Computed values

According to r²SCAN, Ti<sub>5</sub>VIr<sub>6</sub> [Immm, #71] has an energy above hull of 0.0 meV/atom, a cohesive energy of 6.82 eV/atom, a states at Fermi level of 0.42 per eV per atom, an unenhanced Sommerfeld coefficient of 11.9 mJ/(mol K²), a density of 13.55 g/cm³ and a formation energy with spin-orbit coupling of -0.913 eV/atom.

At the PBEsol+DMFT level, L12 Ni<sub>3</sub>Si shows an electronic heat capacity coefficient γ of 7.140 mJ/(mol K²).

At the r²SCAN level, ScNi4Zn [F-43m] shows an energy above hull of 0.0 meV/atom, a cohesive energy of 4.40 eV/atom, a states at Fermi level of 0.59 per eV per atom, an unenhanced Sommerfeld coefficient of 8.40 mJ/(mol K²) and a density of 7.66 g/cm³.

At the r²SCAN level, Sc<sub>8</sub>Ru<sub>2</sub>In [Imm2, #44] shows an energy above hull of 49 meV/atom, a cohesive energy of 4.66 eV/atom, a states at Fermi level of 0.71 per eV per atom, an unenhanced Sommerfeld coefficient of 18.5 mJ/(mol K²) and a density of 4.78 g/cm³.

At the r²SCAN level, HfZr2Ni4Sb4 [I-42m] shows an isochoric heat capacity (50 K) of 68 J/(mol K), an isochoric heat capacity (100 K) of 170 J/(mol K), an isochoric heat capacity (200 K) of 240 J/(mol K), an isochoric heat capacity (298 K) of 258 J/(mol K), an isochoric heat capacity (600 K) of 271 J/(mol K) and an isochoric heat capacity (1000 K) of 273 J/(mol K).

According to PBEsol, harmonic, Zr5Ga2C3 [R-3m] (element: Ga) has a ratio of the lowest phonon gap's upper edge to its lower (1 if there is no gap) by PBEsol of 1.68, a zero-point energy by PBEsol of 54.0 meV per atom, a vibrational entropy at 298 K by PBEsol of 246 J/(mol K), a mean frequency of Ga's vibrations by PBEsol of 114 cm⁻¹, a mean force constant of Ga by PBEsol of 66 N/m and a root-mean-square displacement of Ga along one axis at 0 K by PBEsol of 0.0516 Å.

According to r2SCAN+U, CoCrSbO<sub>6</sub> [P4<sub>2</sub>nm, #102] has a vibrational entropy (50 K) of 3.6 J/(mol K), a vibrational entropy (100 K) of 20.7 J/(mol K), a vibrational entropy (200 K) of 74.7 J/(mol K), a vibrational entropy (298 K) of 129.6 J/(mol K), a vibrational entropy (600 K) of 257.4 J/(mol K) and a vibrational entropy (1000 K) of 365.4 J/(mol K).

At the r²SCAN level, Mo4ZnAlC2 [P-6m2] shows an energy above hull of 97 meV/atom, a cohesive energy of 5.45 eV/atom, a states at Fermi level of 0.43 per eV per atom, an unenhanced Sommerfeld coefficient of 8.08 mJ/(mol K²) and a density of 7.86 g/cm³.

According to PBEsol+DMFT, the ZrNb<sub>2</sub>VN<sub>4</sub> (100) surface [Imm2, #44] (4.5 Å thick) has an electronic heat capacity coefficient γ of 18.328 mJ/(mol K²).

According to PBEsol+DMFT, Hf2VSi2 [P4/mbm] has an electronic heat capacity coefficient γ of 6.895 mJ/(mol K²).

At the r2SCAN+rVV10, harmonic level, ordered Cd<sub>0.5</sub>Zn<sub>0.5</sub>S [Pmn2<sub>1</sub>, #31] shows a top of the phonon spectrum by r2SCAN of 334 cm⁻¹, a vibrational entropy at 298 K by r2SCAN of 65.6 J/(mol K), a most imaginary phonon (negative, or 0 if there is none) by r2SCAN of 0 cm⁻¹, a mean frequency of Zn's vibrations by r2SCAN of 147 cm⁻¹ and a mean force constant of Zn by r2SCAN of 106 N/m.

According to r²SCAN, Rb2BaZn3F12 [R-3m] has an energy above hull of 12 meV/atom, a cohesive energy of 3.73 eV/atom, a states at Fermi level of 0.21 per eV per atom, an unenhanced Sommerfeld coefficient of 8.8 mJ/(mol K²) and a density of 4.35 g/cm³.

At the r²SCAN level, MnAu<sub>3</sub>Ga [Cmcm, #63] shows an energy above hull of 56 meV/atom, a cohesive energy of 3.48 eV/atom, a states at Fermi level of 0.23 per eV per atom, an unenhanced Sommerfeld coefficient of 2.70 mJ/(mol K²), a density of 14.23 g/cm³ and a formation energy with spin-orbit coupling of -0.224 eV/atom.

According to r2SCAN+rVV10, Ba6Se3SCl2 [C2/m] has an energy above hull of 9 meV/atom, a cohesive energy of 4.63 eV/atom, a states at Fermi level of 0.33 per eV per atom, an unenhanced Sommerfeld coefficient of 9.2 mJ/(mol K²) and a density of 4.78 g/cm³.

According to r²SCAN, Ag15InAl4 [P4/mmm] has an energy above hull of 40 meV/atom, a cohesive energy of 3.01 eV/atom, a states at Fermi level of 0.28 per eV per atom, an unenhanced Sommerfeld coefficient of 13.2 mJ/(mol K²) and a density of 9.00 g/cm³.

According to r²SCAN, YAuO [P4/nmm, #129] has an energy above hull of 49 meV/atom, a cohesive energy of 5.90 eV/atom, a states at Fermi level of 0.05 per eV per atom, an unenhanced Sommerfeld coefficient of 0.33 mJ/(mol K²), a density of 9.39 g/cm³ and a formation energy with spin-orbit coupling of -2.425 eV/atom.

According to r²SCAN, BaZnAlSi<sub>2</sub> [I-4m2, #119] has an energy above hull of 73 meV/atom, a cohesive energy of 3.58 eV/atom, a states at Fermi level of 0.39 per eV per atom, an unenhanced Sommerfeld coefficient of 4.55 mJ/(mol K²) and a density of 4.54 g/cm³.

At the r2SCAN+U level, Ra<sub>3</sub>Bi<sub>2</sub>FeO<sub>9</sub> [P-3m1, #164] shows an energy above hull of 3 meV/atom, a states at Fermi level of 0.08 per eV per atom, an unenhanced Sommerfeld coefficient of 2.9 mJ/(mol K²), a density of 9.29 g/cm³ and a formation energy with spin-orbit coupling of -2.000 eV/atom.

At the r²SCAN level, InPO<sub>4</sub> [I4<sub>1</sub>/amd, #141] shows a lowest optical phonon at the zone centre (negative if imaginary) of 107.7 cm⁻¹, a mean linear thermal expansion coefficient at 300 K of 5.790 10⁻⁶/K, a thermal expansion coefficient across the c axis at 300 K of 7.131 10⁻⁶/K, a thermal expansion coefficient along the c axis at 300 K of 3.108 10⁻⁶/K, a mean Grüneisen parameter at 300 K of 1.054 and a heat capacity at constant pressure at 300 K of 100.44 J/(mol K).

At the PBEsol+DMFT level, CrRh<sub>12</sub>Zn<sub>3</sub> [P4/mmm, #123] shows an electronic heat capacity coefficient γ of 56.22 mJ/(mol K²).

According to r²SCAN, LaIrGe<sub>2</sub> [Cmcm, #63] has an energy above hull of 0.0 meV/atom, a cohesive energy of 5.60 eV/atom, a states at Fermi level of 0.45 per eV per atom, an unenhanced Sommerfeld coefficient of 4.24 mJ/(mol K²), a density of 9.48 g/cm³ and a formation energy with spin-orbit coupling of -0.890 eV/atom.

At the r²SCAN level, Y<sub>3</sub>CuSn<sub>3</sub> [C2/m, #12] shows an energy above hull of 41 meV/atom, a cohesive energy of 4.46 eV/atom, a states at Fermi level of 0.44 per eV per atom, an unenhanced Sommerfeld coefficient of 7.21 mJ/(mol K²), a density of 6.54 g/cm³ and a formation energy with spin-orbit coupling of -0.740 eV/atom.

According to r2SCAN, harmonic, Li<sub>3</sub>Ga<sub>3</sub>As<sub>4</sub>O<sub>12</sub> [I-43d, #220] has a ratio of the lowest phonon gap's upper edge to its lower (1 if there is no gap) by r2SCAN of 1.48, a zero-point energy by r2SCAN of 67.1 meV per atom and a vibrational entropy at 298 K by r2SCAN of 466 J/(mol K).

At the r²SCAN level, TaMn4Al [F-43m] shows an energy above hull of 87 meV/atom, a cohesive energy of 4.16 eV/atom, a states at Fermi level of 0.75 per eV per atom, an unenhanced Sommerfeld coefficient of 10.62 mJ/(mol K²), a density of 8.93 g/cm³ and a formation energy with spin-orbit coupling of -0.083 eV/atom.

According to PBEsol+DMFT, Ni<sub>3</sub>Te<sub>4</sub> [R-3m, #166] (at 15 gigapascals) has an electronic heat capacity coefficient γ of 12.474 mJ/(mol K²).

According to r²SCAN, alpha-GdB<sub>3</sub>O<sub>6</sub> has a vibrational entropy (50 K) of 8 J/(mol K), a vibrational entropy (100 K) of 33 J/(mol K), a vibrational entropy (200 K) of 87 J/(mol K), a vibrational entropy (298 K) of 136 J/(mol K), a vibrational entropy (600 K) of 257 J/(mol K) and a vibrational entropy (1000 K) of 368 J/(mol K).

At the PBEsol+DMFT level, rutile-type MoO<sub>2</sub> shows an electronic heat capacity coefficient γ of 2.670 mJ/(mol K²).

At the r2SCAN+U level, Ba<sub>3</sub>CaFe<sub>2</sub>O<sub>9</sub> [P6<sub>3</sub>/mmc, #194] shows a vibrational entropy (50 K) of 30 J/(mol K), a vibrational entropy (100 K) of 99 J/(mol K), a vibrational entropy (200 K) of 234 J/(mol K), a vibrational entropy (298 K) of 344 J/(mol K), a vibrational entropy (600 K) of 574 J/(mol K) and a vibrational entropy (1000 K) of 758 J/(mol K).

At the PBEsol+DMFT level, NbWCd2N4 [P-6m2] shows an electronic heat capacity coefficient γ of 10.632 mJ/(mol K²).

According to r²SCAN, ScAu7Zn5 [Imm2] has an energy above hull of 57 meV/atom, a cohesive energy of 3.04 eV/atom, a states at Fermi level of 0.36 per eV per atom, an unenhanced Sommerfeld coefficient of 10.9 mJ/(mol K²), a density of 13.35 g/cm³ and a formation energy with spin-orbit coupling of -0.332 eV/atom.

At the PBEsol+DMFT level, the LaNiGe<sub>3</sub> (100) surface [I4mm, #107] (8.7 Å thick) shows an electronic heat capacity coefficient γ of 3.580 mJ/(mol K²).

At the r2SCAN+rVV10 level, ordered HgSe<sub>0.75</sub>S<sub>0.25</sub> [Pmn2<sub>1</sub>, #31] shows an energy above hull of 34 meV/atom, a cohesive energy of 1.99 eV/atom, a states at Fermi level of 0.005 per eV per atom, an unenhanced Sommerfeld coefficient of 0.024 mJ/(mol K²), a density of 7.91 g/cm³ and a formation energy with spin-orbit coupling of -0.229 eV/atom.